r2SCAN0 gives TlCaScF<sub>6</sub> in F-43m a volume of the conventional unit cell (36 atoms) of 618.8 Å³.
AM05 predicts that CaCP2 in R-3m has a volume of the conventional unit cell (hexagonal axes, Z = 3) of 320.8 Å³ and a volume per atom of 26.73 Å³.
optPBE-vdW gives SrLiSb in P63/mmc a volume of the conventional unit cell (Z = 2) of 170.4 Å³.
PBEsol gives Sn<sub>2</sub>CGe in R3m a volume of the conventional unit cell (hexagonal axes, Z = 3) of 235.9 Å³.